First-principles data

Al1 In1 S4 Zn1 (space group I-4), at 600 K / DFT (r2SCAN) / ω at 50% κ_ph accumulation 40 1/cm / ω at 90% κ_ph accumulation 72 1/cm
Gd1 La15 O24 (space group C2) / DFT (r2SCAN) / vibrational free energy at 50 K 47 meV per atom / vibrational free energy at 100 K 45 meV per atom / vibrational free energy at 200 K 32 meV per atom / vibrational free energy at 298 K 10 meV per atom / vibrational free energy at 600 K -97 meV per atom / vibrational free energy at 1000 K -296 meV per atom
arsenopyrite-type FeAsSe, holes / r2SCAN + spin-orbit coupling (remark: The undoped crystal's own electrons and holes change the coefficient by 10 μV/K or more up to 10¹⁹ per cm³ at 600 K and up to 10²⁰ at 900 K, and the second set's often at heavier doping and lower temperature too. Those values, of which some even have their sign reversed, hang on the gap, and on giving electrons and holes the same relaxation time. r2SCAN usually makes a gap too narrow) / Seebeck coefficient α for a doping density of 1e+18/cm³ at 300 K 668 μV K⁻¹ / Seebeck coefficient α for a doping density of 1e+19/cm³ at 300 K 471 μV K⁻¹ / Seebeck coefficient α for a doping density of 1e+20/cm³ at 300 K 278 μV K⁻¹ / Seebeck coefficient α for a doping density of 1e+21/cm³ at 300 K 132 μV K⁻¹
Ti2Ni2SnSb (space group R3m) / DFT (r2SCAN) / unscreened Drude ħω_p 2.72 eV / lowest of the three principal unscreened plasma energies 2.64 eV / lowest plasmon frequency 16.30 eV / percentage of solar radiation absorbed by an opaque slab 55 % / VLT (10 nm film) 19 % / energy width ΔE of the hyperbolic window 0.00 eV